First-principles data

Formula & Symmetry & Functional & Result \\
\hline
Rb16NiFe15F48 & Fmmm & r²SCAN+U & volume of the unit cell (320 atoms) 4643 Å³ \\
YMg3 & Pm-3m & DFT (PBE) & volume of the unit cell 101.8 Å³; number of formula units Z 1; volume per atom 25.46 Å³ \\